Calculated properties

Cu2IrMoRe2S8(1 1 0) slab (I-42m)
functional: r²SCAN
remark: may be polar
surface energy per unit area: 1.13 J m-2

Si3C(1 0 0) slab (P-4m2), half a layer of SiC termination above 2 Si
functional: r²SCAN
surface energy per unit area: 1.41 J m-2

NiRhSb6(1 1 0) slab (C2/m), no spin
functional: r2SCAN+rVV10
surface energy per unit area: 0.92 J m-2

Bi4Te5Se(1 0 0) slab (C2/m), BiTe2 termination above Bi
functional: r2SCAN+rVV10
surface energy per unit area: 0.37 J m-2

Sr4Sn2Se9 (Pbam), (021) surface
functional: r2SCAN+rVV10
remark: perhaps lowered by a distortion
surface energy per unit area: 0.53 J m-2

ErCuSe2(10-12) slab (P3m1)
functional: r²SCAN
surface energy per unit area: 0.46 J m-2

Er2Co2Sn(1 1 1) slab (Cmmm)
functional: r²SCAN
surface energy per unit area: 1.37 J m-2

MnRhNiAl(1 1 0) slab (F-43m), 4.1 Å film
functional: TM
remark: doubtful: it includes the strain energy of another functional's geometry
surface energy per unit area: 2.29 J m-2

Sc3ZnO(1 1 0) slab (Pm-3m), half a layer of Sc termination above ScZnO
functional: r²SCAN
surface energy per unit area: 1.66 J m-2

MnP4O11(0 0 1) slab (P21/c)
functional: r2SCAN+U
surface energy per unit area: 0.64 J m-2

K3LaF6(0 1 0) slab (C2/m), 13.3 Å film
functional: r2SCAN+SOC
remark: doubtful: it includes the strain energy of another functional's geometry
surface energy per unit area: 0.25 J m-2

Cd2HgS3(1 0 0) slab (Cmc21), 18.6 Å film
functional: Stillinger-Weber (force field)
surface energy per unit area: 0.92 J m-2

bismuth triselenide(4 0 -1) slab (C2/m), Se termination above Bi, Se, Bi and Se
functional: r2SCAN+rVV10
surface energy per unit area: 0.30 J m-2

CaTaN2(11-20) slab (R-3m), 9.4 Å film
functional: HISS+SOC
remark: doubtful: it includes the strain energy of another functional's geometry
surface energy per unit area: 1.88 J m-2

Cd4HgTe5 (Cm), (010) surface, 4.6 Å film
functional: r²SCAN
surface energy per unit area: 0.21 J m-2

Ta2IrAl3(10-10) slab (P63/mmc), 8.9 Å film
functional: HSEsol+SOC
remark: doubtful: it includes the strain energy of another functional's geometry
surface energy per unit area: 2.12 J m-2

calcium ferrate(IV) (P21/c), (0 1 0) surface, 2 O termination above Ca
functional: r²SCAN
surface energy per unit area: 0.99 J m-2

LiY2CuSe4(0 1 1) slab (Pmc21)
functional: r²SCAN
surface energy per unit area: 0.43 J m-2

BaPt2P(1 0 1) slab (I41/amd), half a layer of Pt termination above Ba
functional: r2SCAN+rVV10
surface energy per unit area: 1.03 J m-2

NdCuS2(0 1 1) slab (P21/c)
functional: r2SCAN+rVV10
surface energy per unit area: 0.78 J m-2

TiIrO4(1 0 0) slab (Pmn21), 9.2 Å film
functional: LDA
remark: doubtful: it includes the strain energy of another functional's geometry
surface energy per unit area: 2.37 J m-2

WPtAu(1 0 1) slab (P4/nmm), 8.1 Å film
functional: HSE
remark: doubtful: it includes the strain energy of another functional's geometry
surface energy per unit area: 2.01 J m-2

MnNiSn(1 1 0) slab (F-43m), 6.1 Å film
functional: r2SCAN+rVV10
surface energy per unit area: 1.56 J m-2

SrFe3O(PO4)3(1 0 0) slab (P21/m), O termination above 2 O
functional: r2SCAN+U
surface energy per unit area: 0.75 J m-2